monoclinic MoSeTe (Cm); rev-vdW-DF2; unit cell volume (Z = 8) 551.2 Å³
rhombohedral Sn3TeSe5 (R3); optPBE-vdW; unit cell volume (hexagonal axes) 780.3 Å³; number of formula units Z 3; volume per atom 28.90 Å³